First-principles data

compound	method	remark	thermal conductivity at 300 K from Allen-Feldman theory [W/(m K)]	thermal diffusivity α at 300 K [mm²/s]
non-crystalline Si0.87Zr0.13O0.669N0.887	r2SCAN+rVV10	a learned potential made the glass; this method failed its lab check; its conductivities tend to be low	1.06	0.520
non-crystalline Si0.9Zr0.1O0.959N0.694	r2SCAN+rVV10	a learned potential made the glass; this method failed its lab check; its conductivities tend to be low	1.01	0.514
non-crystalline (In2O3)0.299(SiO2)0.35(Ga2O3)0.161(SnO2)0.19	r2SCAN+rVV10	a learned potential made the glass; this method failed its lab check; its conductivities tend to be low	0.662	0.287
non-crystalline Si23C70H7 (at.%, 2.629 g/cc)	r2SCAN+rVV10	a learned potential made the glass; this method failed its lab check; its conductivities tend to be low	1.14	0.567
amorphous Zr58Al37Ti5 oxide	r2SCAN+rVV10	a learned potential made the glass; this method failed its lab check; its conductivities tend to be low	1.09	0.435
non-crystalline (Ta2O5)0.77(TiO2)0.23	r2SCAN+rVV10	a learned potential made the glass; this method failed its lab check; its conductivities tend to be low	0.714	0.317
non-crystalline Si27C55N11H7 (at.%, 2.098 g/cc)	r2SCAN+rVV10	a learned potential made the glass; this method failed its lab check; its conductivities tend to be low	0.937	0.557
non-crystalline As7Te28Se65	r2SCAN+rVV10	a learned potential made the glass; this method failed its lab check; its conductivities tend to be low	0.142	0.113